DFT results

Within r²SCAN+rVV10 with HSE06 band edges, cubic zinc sulfide (110) covered by Sr3P4(010) is found to have a valence offset (film less substrate) of 1.87 eV and a conduction offset (film less substrate) of -0.03 eV.
Within r²SCAN+rVV10, aluminum antimonide (110) covered by gallium antimonide (110) is found to have a valence offset (film less substrate) of 0.43 eV. In experiments on the interface of GaSb with AlSb, the valence band offset is 0.4 eV (GaSb's edge is the higher, superlattice).
rhombohedral gallium oxide (01-12) covered by AlGaN2(100) [wurtzite (11-20)] was studied in r²SCAN+rVV10 with HSE06 band edges, where its valence offset (film less substrate) equals 1.35 eV and its conduction offset (film less substrate) equals 1.11 eV.
lutetium titanate (110) covered by cubic zirconia(110) was studied in r²SCAN+rVV10 with HSE06 band edges, where its valence offset (film less substrate) equals 0.34 eV and its conduction offset (film less substrate) equals 1.07 eV.